DFT results

compound & symmetry & system & functional & result \\
\hline
TeO$_2$ & No. 43 & mobile electrons & r2SCAN+SOC & max. power factor/τ (Seebeck magnitude ≥ 100 μV/K, T = 300 K) 3.5 ×10¹⁰ W/(m K² s) \\
Cu$_4$O(PO$_4$)$_2$ & No. 62 & - & DFT (r2SCAN) & upper limit of the phonon spectrum 1246 cm^-1; frequency of the highest longitudinal optical (LO) mode at the Γ point 1246 cm^-1; ⟨ω$_{ph}$⟩ 439 cm^-1; T$_D$ derived from the average phonon frequency 842 K; maximum phonon gap width Δω$_{max}$ 277 cm^-1; E$_{ZPE}$ 81.6 meV per atom \\
NbFeCo & Imma & - & DFT (r2SCAN) & volume-normalized absorption cross section of a small nanosphere in water (400–700 nm) 10 μm²/μm³; volume-normalized absorption cross section of a small nanosphere in water (700–1350 nm) 3.9 μm²/μm³ \\
Mg8Rh2Ga & C2/m & - & DFT (r2SCAN) & elastic constant C$_{44}$ 38.9 GPa; elastic constant C$_{55}$ 15.3 GPa; elastic constant C$_{66}$ 45.1 GPa; elastic constant C$_{15}$ -18.1 GPa; elastic constant C$_{25}$ 6.6 GPa; elastic constant C$_{35}$ 4.6 GPa \\
HoRu3B2 & P6/mmm & - & DFT (r2SCAN) & electronic DOS at the Fermi energy 0.59 per eV per atom \\
TiVMnN (titanium vanadium manganese nitride) & No. 107 & - & r2SCAN+SOC & orbital moment per Ti atom (M ∥ c) -0.001 Bohr magnetons; orbital moment per V atom (M ∥ c) -0.018 Bohr magnetons; orbital magnetic moment of titanium with spins along the a axis -0.005 Bohr magnetons; orbital magnetic moment of vanadium with spins along the a axis -0.015 Bohr magnetons \\
Ca$_6$MnO$_8$ (calcium manganese oxide) & No. 225 & - & r2SCAN+U & T$_{CW}$ -4.3 K \\
ordered Ta$_{0.2}$Nb$_{0.8}$Mo & No. 123 & - & DFT (r2SCAN) & Drude plasma frequency 7.79 eV; Fermi velocity v$_F$ (rms) 8.30 ×10⁵ m/s; ρ$_{0λ}$ product 7.14 ×10⁻¹⁶ Ω m²; minimum plasma energy ħω_p 7.31 eV; ħω_p (max) 8.01 eV; best-axis ρλ 6.73 ×10⁻¹⁶ Ω m² \\